Simulation summary

r2SCAN+rVV10 gives triclinic Te6TiV2 (space group P-1, No. 2) an elastic constant (C11) of 33.9 GPa, an elastic constant (C12) of 17.2 GPa, an elastic constant (C13) of 17.0 GPa, an elastic constant (C22) of 71.2 GPa, an elastic constant (C23) of 26.6 GPa and an elastic constant (C33) of 73.9 GPa.
CHGNet 0.3.0 (machine-learned potential) gives Ca2Co4B4ON (space group Cmmm) a lowest optical phonon at the zone centre (negative if imaginary) of -108.2 cm⁻¹.
r2SCAN predicts that tetragonal Ga11Ti4Zn (space group P4mm, No. 99) has a colour CIELAB (L*) of 80, a colour CIELAB (a*) of -1, a colour CIELAB (b*) of 1 and a colour CIELAB (C*) of 1.
r2SCAN predicts that Ba3Sb2O6 (space group P-1) has a density of 5.57 g/cm³, an energy above competing phases of -35 meV/atom and a cohesive energy of 4.97 eV/atom.